First-principles data

Formula & Space group & Theory & Net moment [μB per formula unit] \\
\hline
hexagonal Cs₇V₂F₁₁ & No. 174 & r2SCAN+U & 0.00 \\